DFT results

Mn3O4 [Pbcm] by r²SCAN+U -> CV at 50 K 16.8 J/(mol K), CV at 100 K 53.9 J/(mol K), CV at 200 K 109.2 J/(mol K), CV at 298 K 137.2 J/(mol K), CV at 600 K 163.8 J/(mol K), CV at 1000 K 170.1 J/(mol K); vs experimental value: Mn3O4 (hausmannite, I41/amd): heat capacity = 139.66 J/(mol K) (298 K)
Ca2CrO4 [I4/mmm], +4.5% shear strain between [110] and [001] by PBEsol+DMFT -> electronic heat capacity coefficient 36.750 mJ/(mol K²)
ZnCd4Te5 [R3m] by r²SCAN+rVV10 -> CV at 50 K 128 J/(mol K), CV at 100 K 201 J/(mol K), CV at 200 K 235 J/(mol K), CV at 298 K 243 J/(mol K), CV at 600 K 248 J/(mol K), CV at 1000 K 249 J/(mol K)
AgNiMg2 [Fm-3m] by PET-OMAD-S (machine-learned potential) -> lowest optical-branch frequency at the BZ center (negative for an imaginary mode) 105.3 cm^-1, mean linear thermal expansivity at room temperature 19.15 ppm/K, heat-capacity-weighted average of the mode Grüneisen parameters at room temperature 1.855, heat capacity at room temperature under constant pressure 95.96 J/(mol K), S(298.15 K) 134.44 J/(mol K)